{"compound": "RbAlSb2", "space_group": "P42/ncm", "method": "r2SCAN+rVV10", "conventional cell volume [Å³]": 572.8, "number of atoms in the cell": 16}
{"compound": "calcium scandate", "space_group": "Pnma", "method": "PET-OMat-S (machine-learned potential)", "conventional cell volume (Z = 4) [Å³]": 337.3}
{"compound": "NbAuLi", "space_group": "Cmme", "method": "SevenNet-0 (machine-learned potential)", "remark": "doubtful: it relaxed to a cell whose proportions differ from the given one's by over 8%", "conventional cell volume [Å³]": 213.9, "number of atoms in the cell": 12}
{"compound": "yttrium tantalate", "space_group": "P4/nbm", "method": "SevenNet-l3i5 (machine-learned potential)", "conventional cell volume (Z = 2) [Å³]": 150.0}
{"compound": "rock salt lanthanum phosphide", "space_group": "Fm-3m", "method": "WC", "conventional cell volume (Z = 4) [Å³]": 214.3}
{"compound": "Ti2Mo2C3", "space_group": "I4/mmm", "method": "DFT (PBEsol)", "conventional cell volume (Z = 2) [Å³]": 157.5, "volume per atom [Å³]": 11.25}
{"compound": "Rb3BN2", "space_group": "C2/c", "method": "r2SCAN+rVV10", "conventional cell volume [Å³]": 503.8, "number of formula units Z": 4}
{"compound": "CsBaAs", "space_group": "P-62m", "method": "MS-B86bl", "conventional cell volume [Å³]": 371.5, "number of formula units Z": 3, "volume per atom [Å³]": 41.28}
{"compound": "LaLu2Ga2", "space_group": "I4/mmm", "method": "DFT (PBEsol)", "conventional cell volume [Å³]": 251.2, "number of formula units Z": 2}
{"compound": "zinc blende cadmium sulfide", "method": "PBE+D3(BJ)", "conventional cell volume (8 atoms) [Å³]": 202.7}
{"compound": "Zr3TiMo2N6", "space_group": "C2/m", "method": "DFT (PBEsol)", "conventional cell volume (24 atoms) [Å³]": 264.4}
{"compound": "LiNbO3-type magnesium titanate", "method": "SevenNet-0 (machine-learned potential)", "conventional cell volume (hexagonal axes) [Å³]": 316.5, "number of formula units Z": 6}